Q: What does PET-OMAD-S (machine-learned potential) give for ordered PbTe0.25Se0.75 (Pm-3m, no. 221)?
A: The shear modulus (VRH average) is 21.16 GPa, the Hill-averaged Young's modulus is 55.09 GPa, the ΔE_mix vs. Fm-3m PbSe and Fm-3m PbTe is 24.55 meV per atom, the ν (Hill average) is 0.301, the longitudinal acoustic velocity (polycrystalline average) is 2.995 km s⁻¹ and the speed of sound (shear waves, polycrystal) is 1.597 km s⁻¹.